Compound  Space group  Method  C<sub>V</sub> at 298 K (harmonic, r²SCAN+U) [J/(mol K)]
Hg<sub>2</sub>CrO<sub>5</sub>  P-1, no. 2  r²SCAN+U+rVV10, harmonic, at constant volume  153.6
cubic perovskite strontium ferrate(IV) (SrFeO3)  -  r²SCAN+U, harmonic, at constant volume  104.5
Li2NiO3  C2/m  r²SCAN+U, harmonic, at constant volume  105.0
Sr2MnFeO6  Fm-3m  r²SCAN+U, harmonic, at constant volume  209